DFT results

Calculations on L12 TiPt<sub>3</sub> (+1% uniaxial strain parallel to [001]) with HSE06 (remark: doubtful) yield a density of electronic states g(E) within roughly 0.2 eV on either side of the Fermi level of 0.221 states/eV per atom.
With PBEsol+SOC, we obtain for Co<sub>2</sub>Pd<sub>2</sub>Si in Cmmm, No. 65 a density of electronic states g(E) within roughly 0.2 eV on either side of the Fermi level of 1.409 states/eV per atom, a largest single-site spin moment (m<sub>max</sub>) of 1.352 μ_B and a largest single-atom μ<sub>orb</sub> (magnitude) of 0.091 μ_B.
Calculations on SnGe4 in R3m with HSE06 yield a density of electronic states g(E) within roughly 0.2 eV on either side of the Fermi level of 0.020 states/eV per atom.
With HSE06, we obtain for CrRh2 in P63/mmc (+1% biaxial strain in the (11-20) plane) a density of electronic states g(E) within roughly 0.2 eV on either side of the Fermi level of 0.549 states/eV per atom, an energy difference ΔE with respect to the unstrained lattice of 4.509 meV per atom and an avg. in-plane stress (+ = tension) of 5.604 GPa.
Calculations on Mg<sub>2</sub>B<sub>3</sub> in C2/m, No. 12 (lattice parameters set to Mg<sub>2</sub>C<sub>3</sub> values) with rSCAN (remark: doubtful: a control may not isolate what it is meant to, or may not be quite as described) yield a density of electronic states g(E) within roughly 0.2 eV on either side of the Fermi level of 0.205 states/eV per atom.
With PBEsol, we obtain for NbTaW<sub>2</sub>Mo<sub>4</sub> in P4/mmm, No. 123 a density of electronic states g(E) within roughly 0.2 eV on either side of the Fermi level of 0.454 states/eV per atom, a shear modulus (VRH average) of 119.5 GPa, a polycrystalline Young's modulus (Hill) of 312.5 GPa, a stiffness matrix element C11 of 426.4 GPa, a stiffness matrix element C12 of 223.6 GPa and a stiffness matrix element C13 of 164.8 GPa.
With LDA, we obtain for WFe<sub>5</sub> in P-62m, No. 189 a density of electronic states g(E) within roughly 0.2 eV on either side of the Fermi level of 1.179 states/eV per atom.
With SCAN, we obtain for Sc3Te2Se in P-3m1 (-4.5% uniaxial strain along [0001], other dimensions held) a density of electronic states g(E) within roughly 0.2 eV on either side of the Fermi level of 0.655 states/eV per atom.
With HSE06, we obtain for the (110) surface of Sc<sub>2</sub>Cu<sub>2</sub>Sn in Cmmm, No. 65 (t<sub>film</sub> = 3.9 Å) (remark: doubtful) a density of electronic states g(E) within roughly 0.2 eV on either side of the Fermi level of 0.752 states/eV per atom.
With r2SCAN, we obtain for Sc4Fe in I4/m (+3% uniaxial strain along [001], other dimensions held) a density of electronic states g(E) within roughly 0.2 eV on either side of the Fermi level of 0.934 states/eV per atom, an energy difference ΔE with respect to the unstrained lattice of 8.454 meV per atom and a uniaxial stress σ (positive in tension) of 4.181 GPa.
With LDA, we obtain for IrAg5 in Cmmm a density of electronic states g(E) within roughly 0.2 eV on either side of the Fermi level of 0.509 states/eV per atom.
Calculations on Au in Fm-3m (-1.5% uniaxial strain along [001]) with OFR2 yield a density of electronic states g(E) within roughly 0.2 eV on either side of the Fermi level of 0.281 states/eV per atom, a mean magnitude of the group velocity on the Fermi surface of 13.60 10⁵ m/s, a Drude plasma energy ħω_p averaged over directions of 8.976 eV, an in-plane Drude plasma frequency of 8.985 eV, a c-axis unscreened plasma energy of 8.958 eV and a (ρλ)_avg over directions of 8.396 10⁻¹⁶ Ω m². As measured, unstrained Au (Fm-3m) has a plasma energy of 9.03 eV, a plasma energy of 8.7 eV and a plasma energy of 9.06 eV (Drude fit to measured dielectric function).
With HSE06, we obtain for AgIn<sub>3</sub> in P4/mmm, No. 123 (remark: doubtful) a density of electronic states g(E) within roughly 0.2 eV on either side of the Fermi level of 0.340 states/eV per atom.
Calculations on In<sub>3</sub>AlO in Pm-3m, No. 221 with HSE06 yield a density of electronic states g(E) within roughly 0.2 eV on either side of the Fermi level of 0.469 states/eV per atom.
Calculations on CoCu<sub>3</sub>Al<sub>4</sub> in P4/mmm, No. 123 with revTPSS yield a density of electronic states g(E) within roughly 0.2 eV on either side of the Fermi level of 0.255 states/eV per atom, a spin polarization near the Fermi level of -1.52 % and a largest single-site spin moment (m<sub>max</sub>) of 0.629 μ_B.
With r2SCAN+rVV10, we obtain for Ba<sub>3</sub>SrN<sub>4</sub>Br<sub>2</sub> in P1, No. 1 (lattice parameters set to Ba<sub>3</sub>SrN<sub>4</sub>I<sub>2</sub> values) a density of electronic states g(E) within roughly 0.2 eV on either side of the Fermi level of 0.485 states/eV per atom.
With HSE06, we obtain for Mg<sub>4</sub>RuCu<sub>3</sub> in P4/mmm, No. 123 a density of electronic states g(E) within roughly 0.2 eV on either side of the Fermi level of 0.303 states/eV per atom.
Calculations on YbNiIn2 in Cmcm with r2SCAN (remark: doubtful) yield a density of electronic states g(E) within roughly 0.2 eV on either side of the Fermi level of 2.376 states/eV per atom.
With TM, we obtain for Mg<sub>6</sub>Pd<sub>2</sub>Al in P-3m1, No. 164 a density of electronic states g(E) within roughly 0.2 eV on either side of the Fermi level of 0.274 states/eV per atom.
Calculations on RuSb in Pnma (+0.8% biaxial strain in the (010) plane) with r2SCAN yield a density of electronic states g(E) within roughly 0.2 eV on either side of the Fermi level of 0.885 states/eV per atom, an energy difference ΔE with respect to the unstrained lattice of 0.945 meV per atom and an avg. in-plane stress (+ = tension) of 0.994 GPa.
With r2SCAN+rVV10, we obtain for HfIrFeB<sub>2</sub> in I-4m2, No. 119 a density of electronic states g(E) within roughly 0.2 eV on either side of the Fermi level of 0.579 states/eV per atom.
With HSE06, we obtain for a (10-10) film of Mg3Y3Ir2Au (about 13 Å thick (on the ordered crystal's own axes), with La for the outermost Y) a density of electronic states g(E) within roughly 0.2 eV on either side of the Fermi level of 0.486 states/eV per atom.
Calculations on fluorite-type platinum dialuminide with r2SCAN+rVV10 yield a density of electronic states g(E) within roughly 0.2 eV on either side of the Fermi level of 0.378 states/eV per atom and a mean magnitude of the group velocity on the Fermi surface of 10.33 10⁵ m/s.
With vdW-DF-C09, we obtain for the (11-20) surface of CoPdNi<sub>5</sub> in R3m, No. 160 (t<sub>film</sub> = 3.8 Å) a density of electronic states g(E) within roughly 0.2 eV on either side of the Fermi level of 1.689 states/eV per atom, a spin polarization near the Fermi level of -78.56 % and a largest single-site spin moment (m<sub>max</sub>) of 1.915 μ_B.